formula & symmetry & method & result \\
\hline
Mg2ScAlO5 & #160 & r2SCAN & unit cell volume (hexagonal axes, Z = 3) 296.7 Å³ \\
ordered Al0.5Ga0.5As & #115 & PBEsol & unit cell volume (12 atoms) 273.7 Å³ \\
pyrite-type MgO2 & - & r²SCAN+D3(BJ)-ATM & unit cell volume (Z = 4) 112.0 Å³ \\
SrNi2Ge2 & I4/mmm & MACE-MPA-0 (machine-learned potential) & unit cell volume 181.2 Å³; number of formula units Z 2 \\
Ti4IrAg & #123 & PBEsol & unit cell volume 95.06 Å³; number of atoms in the cell 6 \\
beta-LiAg & #221 & PBEsol & unit cell volume 29.83 Å³; number of atoms in the cell 2 \\
AgTiF6 & #2 & r2SCAN & unit cell volume (8 atoms) 110.8 Å³ \\
δ1-MoN & - & LDA & unit cell volume (Z = 1) 19.55 Å³ \\
Rb5CuO2Te & #123 & SCAN & unit cell volume 293.7 Å³; number of atoms in the cell 9 \\
Sm3VO7 & #14 & r2SCAN & unit cell volume (Z = 4) 633.2 Å³ \\
CsNaO8BrCl & R3m & r2SCAN & unit cell volume (hexagonal axes) 579.7 Å³; number of formula units Z 3 \\
SrMg2Ir2 & #139 & r2SCAN & unit cell volume 211.5 Å³; number of formula units Z 2; volume per atom 21.15 Å³ \\
NbRh & Pmma & N12 & unit cell volume 185.9 Å³; number of atoms in the cell 12 \\
Si4CGe3 & Amm2 & BEEF-vdW & unit cell volume 304.3 Å³; number of formula units Z 2; volume per atom 19.02 Å³ \\
Co4Fe & #166 & PBEsol & unit cell volume (hexagonal axes) 158.6 Å³; number of atoms in the cell 15 \\
LaGdO3 & #62 & r2SCAN & unit cell volume (20 atoms) 315.6 Å³ \\
Mg2SeS & P-4m2 & r2SCAN & unit cell volume 97.72 Å³; number of formula units Z 1 \\
HfGaAlSi & #119 & r2SCAN & unit cell volume 128.8 Å³; number of formula units Z 2; volume per atom 16.10 Å³ \\
CdSb & P63mc & PET-OMat-S (machine-learned potential) & unit cell volume (4 atoms) 134.6 Å³ \\
ordered Zr0.5Ti0.5S3 & #6 & rVV10 & unit cell volume 162.4 Å³; number of atoms in the cell 8 \\
Li4ZnN2 & #166 & SevenNet-0 (machine-learned potential) & unit cell volume (hexagonal axes) 221.2 Å³; number of formula units Z 3 \\
LaNi & #63 & r²SCAN0 & unit cell volume (Z = 4) 182.6 Å³ \\
Hg3Bi2 & P-3m1 & PBE & unit cell volume 171.4 Å³; number of formula units Z 1 \\
K2LiYb3S6 & #12 & HSE12 & unit cell volume (24 atoms) 586.6 Å³ \\